First-principles data

Formula  Symmetry  Functional  Remark  Result
InAs  Pa-3  PET-OMat-S+D3(BJ) (machine-learned potential)  -  unit cell volume (16 atoms) 413.0 Å³
O2 Rb1 Tm1  R-3m  MACE-MPA-0 (machine-learned potential)  -  unit cell volume (hexagonal axes) 203.7 Å³; number of formula units Z 3; volume per atom 16.97 Å³
2H-AuAlO2  P63/mmc  MACE-MPA-0 (machine-learned potential)  -  unit cell volume (Z = 2) 92.28 Å³
Ca2 Ga4 Li3 Ni1  P-4m2  MACE-MPA-0 (machine-learned potential)  -  unit cell volume (Z = 1) 193.2 Å³
C1 Cr1 Si1 Ti1  R3m  MACE-MPA-0 (machine-learned potential)  -  unit cell volume (hexagonal axes) 142.1 Å³; number of atoms in the cell 12
C1 Ge5 Si6  P31m  PET-OMat-S (machine-learned potential)  -  unit cell volume 233.3 Å³; number of formula units Z 1
Au2 O3 Sn2  Pmn21  r2SCAN+rVV10  -  unit cell volume 630.8 Å³; number of formula units Z 6
Nb3 Pb2 Ti3  R32  revTPSS  doubtful  unit cell volume (hexagonal axes) 442.6 Å³; number of formula units Z 3; volume per atom 18.44 Å³